Crystal  Space group  Method  Result
La6FeAg2  P21/c  r2SCAN  Fermi-level DOS projected onto La 5d orbitals (per eV per La atom) 1.14; Fermi-level DOS projected onto La 4f orbitals (per eV per La atom) 0.11; Fermi-level DOS projected onto Fe 3d orbitals (per eV per Fe atom) 0.52; Fermi-level DOS projected onto Ag 4d orbitals (per eV per Ag atom) 0.049
Zn5CuCa6  #65  r2SCAN  Fermi-level DOS projected onto Ca 3d orbitals (per eV per Ca atom) 0.62; Fermi-level DOS projected onto Cu 3d orbitals (per eV per Cu atom) 0.070; Fermi-level DOS projected onto Zn 3d orbitals (per eV per Zn atom) 0.005
V3Pd7  C2/m  r2SCAN  Fermi-level DOS projected onto V 3d orbitals (per eV per V atom) 1.52; Fermi-level DOS projected onto Pd 4d orbitals (per eV per Pd atom) 0.33
PdAlTe2  R3m  r2SCAN+rVV10  Fermi-level DOS projected onto Pd 4d orbitals (per eV per Pd atom) 0.29; Fermi-level DOS projected onto Al 3p orbitals (per eV per Al atom) 0.055; Fermi-level DOS projected onto Te 5s orbitals (per eV per Te atom) 0.010; Fermi-level DOS projected onto Te 5p orbitals (per eV per Te atom) 0.60